Task: estimate the GGA-PBEsol result for tetragonal LaY2Co2B2O3 (I4/mmm) (+0.5% (001) biaxial strain).
Answer: density of states within about 0.2 eV of the Fermi energy 0.357 states/eV per atom, strain-induced change in total energy 0.637 meV/atom and mean in-plane stress (negative in compression) 1.778 GPa

Task: estimate the r2SCAN+rVV10 result for C8H14O4 (P21/c).
Answer: number of 2p electrons per carbon atom in filled states 2.8, barycentre of the filled part of the C 2p band referenced to the valence band edge Ev -3.62 eV, number of 1s electrons per hydrogen atom in filled states 0.7, barycentre of the filled part of the H 1s band referenced to the valence band edge Ev -3.93 eV, number of 2p electrons per oxygen atom in filled states 4.7 and barycentre of the filled part of the O 2p band referenced to the valence band edge Ev -3.19 eV

Q: What does r²SCAN give for hexagonal Sc2CoAs2 (P63/mmc)?
A: The mean atoms-in-molecules (AIM) charge on Sc is 1.61 e, the mean atoms-in-molecules (AIM) charge on Co is -0.33 e and the mean atoms-in-molecules (AIM) charge on As is -1.44 e.

Task: estimate the r²SCAN result for tetragonal Y2Rh2Au (P4/mbm).
Answer: first-neighbor distance r(Rh–Rh) 2.73 Å, Y–Rh nearest-neighbor distance 2.76 Å and Rh–Au nearest-neighbor distance 2.84 Å

Q: What does GGA-PBEsol give for a Cu_Mn^0 center in stannite-type CuMn2InSe4 (supercell of 32 atoms)?
A: The calculated widest band gap in the vicinity of the Fermi level is 0.360 eV and the calculated occupied-unoccupied gap is 0.000 eV.

Task: estimate the r2SCAN+rVV10 result for orthorhombic Tl5AgI4Br2 (Amm2).
Answer: energy above the ground-state hull 94 meV/atom, cohesive energy per atom 2.62 eV/atom, D_calc 6.11 g cm⁻³ and formation energy with SOC -0.568 eV/atom

Task: estimate the r²SCAN result for LiCa2AuN2 (P42/mnm).
Answer: stiffness matrix element C11 156 GPa, stiffness matrix element C12 88.0 GPa, stiffness matrix element C13 35.1 GPa, stiffness matrix element C33 124 GPa, stiffness matrix element C44 32.6 GPa and stiffness matrix element C66 86.4 GPa

Q: What does PET-OMat-S+D3(BJ) (machine-learned potential) give for tetragonal ordered CaSe0.8Te0.2 (I4/m)?
A: The average volume per atom is 26.6 Å³ per atom.